DFT results

Within PBEsol, Y5In [No. 123] is found to have a unit cell volume of 176.0 Å³ and a number of formula units Z of 1. Within PBEsol, KRhS2 [P-3m1] is found to have a unit-cell volume (Z = 1) of 78.97 Å³ and a volume per atom of 19.74 Å³. BaReN3 [No. 63] was studied in r2SCAN+rVV10, where its cell volume V (Z = 4) equals 320.5 Å³ and its volume per atom equals 16.02 Å³. Within HSE06, HfGe [No. 63] is found to have a cell volume of 145.3 Å³ and a number of formula units Z of 4. HfMoSi2C4 [No. 156] was studied in SevenNet-0 (machine-learned potential), where its unit cell volume (8 atoms) equals 99.56 Å³ and its volume per atom equals 12.45 Å³. A15 Nb3Sn [Pm-3n] was studied in MACE-MPA-0 (machine-learned potential), where its conventional cell volume (Z = 2) equals 152.1 Å³. Within B3LYP, rhombohedral lanthanum aluminate [No. 167] is found to have a volume of the unit cell (hexagonal axes) of 334.8 Å³ and a number of formula units Z of 6. Within SevenNet-0 (machine-learned potential), NiCo2CuAl2 [No. 115] is found to have a unit cell volume (12 atoms) of 171.3 Å³. CsTlCuCl6 [No. 5] was studied in r2SCAN+rVV10, where its unit cell volume (Z = 2) equals 567.0 Å³. FeAlF5 [No. 71] was studied in PBEsol, where its unit cell volume (Z = 2) equals 163.8 Å³. indium vanadate-V was studied in PET-MAD-S 1.6+D3(BJ) (machine-learned potential), where its volume of the conventional unit cell (Z = 2) equals 130.8 Å³. Ba2Zn3As2O2 [No. 139] was studied in r2SCAN, where its unit cell volume (Z = 2) equals 346.0 Å³. Within CHGNet 0.3.0 (machine-learned potential), Th2MnN3 [No. 12] is found to have a cell volume (Z = 2) of 173.6 Å³. Within r2SCAN, L21 VCo2Al is found to have a cell volume V of 187.1 Å³ and a number of atoms in the cell of 16. La2Pt2BiSb [No. 115] was studied in PBEsol, where its unit-cell volume equals 158.4 Å³ and its number of atoms in the cell equals 6. Ti4SnC2Se [No. 187] was studied in PBEsol, where its cell volume (Z = 1) equals 110.5 Å³. Within r2SCAN, SrPt2In3 [No. 63] is found to have a unit-cell volume (Z = 4) of 542.2 Å³. Within r2SCAN+U, InNbO4 [Pnc2] is found to have a unit cell volume of 145.9 Å³ and a number of atoms in the cell of 12. Within LDA, ordered SnS0.25Se0.75 [No. 12] is found to have a unit cell volume (16 atoms) of 409.9 Å³. GeSi2N4 [No. 11] was studied in GFN1-xTB (tight binding), where its cell volume V equals 165.7 Å³, its number of atoms in the cell equals 14 and its volume per atom equals 11.83 Å³. Within r2SCAN, Ca3Zn8Ga [R3m] is found to have a unit cell volume (hexagonal axes, 36 atoms) of 670.3 Å³. In2Ga3As3Sb2 [No. 8] was studied in r2SCAN+D3(BJ)-ATM, where its volume of the conventional unit cell equals 540.0 Å³ and its number of formula units Z equals 2. ordered V3Al0.5Ga0.5 [No. 38] was studied in SevenNet-0 (machine-learned potential), where its conventional cell volume equals 224.0 Å³ and its number of atoms in the cell equals 16. Mo3W5 [Im-3m] was studied in MACE-MPA-0 (machine-learned potential), where its conventional cell volume equals 254.2 Å³ and its number of atoms in the cell equals 16. Within LDA, Cd2HfGeO6 [No. 146] is found to have a volume of the conventional unit cell (hexagonal axes) of 355.2 Å³ and a number of formula units Z of 3. Within r2SCAN, MgNb2O6 [P21/c] is found to have a unit cell volume (Z = 2) of 215.2 Å³. Within r2SCAN, Zn2Ga3Ge5 [No. 51] is found to have a unit cell volume of 1577 Å³ and a number of atoms in the cell of 80. H5AsP2O10 [P-1] was studied in LDA, where its unit cell volume (18 atoms) equals 165.5 Å³. Ba3Ge2Si2 [No. 71] was studied in PET-OMAD-S (machine-learned potential), where its cell volume (14 atoms) equals 398.1 Å³ and its volume per atom equals 28.44 Å³. Ba2MgH6 [No. 225] was studied in r2SCAN+rVV10, where its unit-cell volume equals 520.6 Å³, its number of formula units Z equals 4 and its volume per atom equals 14.46 Å³. Within PET-MAD-S 1.6 (machine-learned potential), Pd2Cl3F5 [No. 8] is found to have a volume of the conventional unit cell of 323.2 Å³ and a number of atoms in the cell of 20. InAg7O4 [C2/m] was studied in PBE, where its volume of the conventional unit cell (24 atoms) equals 462.8 Å³.